| Crystal | Symmetry | Method | Result |
|---|---|---|---|
| Ba2AgAs | R-3m | PET-OMAD-S (machine-learned potential) | conventional cell volume (hexagonal axes) 456.9 Å³; number of atoms in the cell 12; volume per atom 38.07 Å³ |
| LiPt2Pb3 | R3m | r²SCAN | cell volume (hexagonal axes, Z = 3) 423.4 Å³ |
| BaCd4Al12S21 | Fmm2 | r2SCAN+rVV10 | unit cell volume (152 atoms) 3405 Å³ |
| La2O2Cl | P4/nmm | r2SCAN+rVV10 | unit cell volume 221.7 Å³; number of formula units Z 2; volume per atom 22.17 Å³ |
| W2CSi | R-3m | PET-OMAD-S (machine-learned potential) | conventional cell volume (hexagonal axes, Z = 3) 149.8 Å³ |
| K2MgFe(CN)6 | P21/c | r²SCAN | conventional cell volume 499.2 Å³; number of atoms in the cell 32 |
| CuScSiSe4 | I-4 | r2SCAN+rVV10 | unit cell volume (Z = 2) 335.7 Å³ |
| NaGa3Ge | I4mm | r2SCAN+rVV10 | unit cell volume 199.8 Å³; number of atoms in the cell 10; volume per atom 19.98 Å³ |
| trigonal Se | P3121 | r2SCAN+D3(BJ) | volume of the conventional unit cell (3 atoms) 81.00 Å³ |
| Ag2CuAl2 | Imm2 | r²SCAN | unit cell volume 153.5 Å³; number of atoms in the cell 10 |
| Hf3SnO8 | Immm | r2SCAN+D3(BJ) | unit-cell volume 297.5 Å³; number of formula units Z 2; volume per atom 12.39 Å³ |
| GdSc15O24 | Pm | r²SCAN | unit cell volume (Z = 1) 456.8 Å³; volume per atom 11.42 Å³ |
| Rb4CaCdSn2 | C2/m | SG4 | conventional cell volume (Z = 2) 710.6 Å³; volume per atom 44.41 Å³ |
| NaPdSn2F11 | C2/m | r²SCAN | cell volume V 434.1 Å³; number of atoms in the cell 30 |
| SbS2 | C2/c | PET-MAD-S 1.6 (machine-learned potential) | volume of the conventional unit cell (24 atoms) 585.1 Å³ |
| Sb2O5 | C2/m | HSE06 | conventional cell volume (Z = 8) 673.7 Å³; volume per atom 12.03 Å³ |
| CdZnSeTe | R3m | PET-OMat-S (machine-learned potential) | volume of the unit cell (hexagonal axes) 287.9 Å³; number of formula units Z 3 |
| Ti2Pt2Se5Te3 | P3m1 | rev-vdW-DF2 | unit-cell volume 279.9 Å³; number of atoms in the cell 12 |
| Bi2GeO5 | Cm | r²SCAN | unit cell volume (Z = 2) 260.2 Å³ |
| AuCl | I41/amd | rev-vdW-DF2 | unit-cell volume (16 atoms) 402.2 Å³; volume per atom 25.14 Å³ |
| SrTe | R3m | PBE0 | unit cell volume (hexagonal axes) 454.4 Å³; number of atoms in the cell 12 |
| BaThO3 | Pnma | r2SCAN+rVV10 | unit cell volume 361.8 Å³; number of formula units Z 4; volume per atom 18.09 Å³ |
| Cs4Cu4Te3Se | Cm | r²SCAN | conventional cell volume 985.6 Å³; number of formula units Z 2 |
| RbInSe2 | C2/m | PBEsol | volume of the conventional unit cell (Z = 2) 226.3 Å³; volume per atom 28.28 Å³ |
| Bi6ThTcO8(NO3)8 | Cm | r2SCAN+rVV10 | cell volume 1234 Å³; number of formula units Z 2 |
| Na2CdGeSe4 | I-4 | r2SCAN+rVV10 | unit cell volume 442.9 Å³; number of atoms in the cell 16 |
| orthorhombic perovskite CaRuO3 | - | PBE | conventional cell volume 232.0 Å³; number of atoms in the cell 20 |
| ZnGa2S4 | Fd-3m | PBEsol | volume of the unit cell (Z = 8) 1025 Å³ |
| Li3Mn5Pt4Sn4 | P-43m | r²SCAN | cell volume (Z = 1) 257.9 Å³ |
| Ti2InGa | P4/mmm | rVV10 | cell volume V (4 atoms) 70.65 Å³ |
| Ti3Se3S2Te | P1 | rVV10 | unit-cell volume 204.6 Å³; number of atoms in the cell 9; volume per atom 22.73 Å³ |
| Na2In2GeS6 | Cc | HSE06+D3 | unit cell volume (44 atoms) 1053 Å³ |